Calculated properties

CsCl-type caesium iodide / PET-OMAD-S (machine-learned potential) / cell volume V: 91.25 Å³ / number of formula units Z: 1
Pb$_{3}$HfTi$_{2}$O$_{9}$ [Cmmm, #65] / r²SCAN / cell volume V: 385.6 Å³ / number of atoms in the cell: 30 / volume per atom: 12.85 Å³
NbMo$_{5}$ [P4/mmm, #123] / MS-PBEl / cell volume V (Z = 1): 95.53 Å³
FeHfF$_{6}$ [P-1, #2] / r2SCAN+U / cell volume V: 121.8 Å³ / number of formula units Z: 1
FeRh$_{8}$ [P-3m1, #164] / PBE / cell volume V (Z = 1): 124.7 Å³
Co3NiSi8 [Cmmm] / GFN1-xTB (tight binding) / cell volume V: 333.4 Å³ / number of atoms in the cell: 24 / volume per atom: 13.89 Å³
Mn3Sb2Te [Cmcm] / r²SCAN / cell volume V (24 atoms): 546.7 Å³ / volume per atom: 22.78 Å³
ThOs$_{2}$Si$_{2}$ [I4/mmm, #139] / r²SCAN / cell volume V: 174.2 Å³ / number of formula units Z: 2
KGaSi [P6$_{3}$/mmc, #194] / BEEF-vdW / cell volume V (Z = 2): 169.5 Å³
Pd3Ag3Sn2 [P-6m2] / HSE06 / cell volume V: 138.4 Å³ / number of atoms in the cell: 8
ordered NiZr$_{0.5}$Ti$_{0.5}$ [C2/m, #12] / PBEsol / cell volume V (16 atoms): 236.3 Å³
Fe$_{2}$VSi$_{2}$ [Pbcm, #57] / PBE / cell volume V (Z = 4): 238.4 Å³